Compound & Symmetry & Theory & Result \\
\hline
HgI6W & P-1, #2 & r²SCAN+rVV10 & unit cell volume (16 atoms) 581.6 Å³ \\
P2YZr & R-3m, #166 & PET-OMAD-S (machine-learned potential) & unit cell volume (hexagonal axes, Z = 3) 236.2 Å³ \\